{"formula": "RhIr4Al5", "sg": "P4/mmm", "xc": "DFT-LDA", "remark": "doubtful: it includes the strain energy of another functional's geometry", "E_f [eV per atom]": -1.0}